First-principles data

According to r2SCAN meta-GGA, Ni3InSnSe2 [R-3m, no. 166] has a net magnetic moment of 0.00 μB per formula unit.
At the DFT (PBEsol) level, TiAu5 [Cmmm, no. 65] (remark: another spin order may be lower) shows a net moment of 0.62 μB/formula unit.
According to r2SCAN+rVV10, In3BrF2 [Pn-3m, no. 224] has a magnetic moment of 0.00 μB/formula unit.
According to r2SCAN meta-GGA, PdAu [I4_1/amd, no. 141] has a magnetic moment of 0.00 μB per formula unit.
According to DFT (PBE), Rb2Mn5Sb4 [Cmcm, no. 63] has a magnetic moment of 0.00 μB per formula unit.
At the HSE06 hybrid DFT level, LiGdO2 [P2_1/c, no. 14] shows a magnetic moment of 0.00 μB per formula unit.
At the DFT (PBE) level, Li7Ge2 [Cmmm, no. 65] shows a magnetic moment of 0.00 μB/formula unit.
According to r2SCAN meta-GGA, HfZr3I4F12 [C2/m, no. 12] has a net magnetic moment of 0.00 μB/formula unit.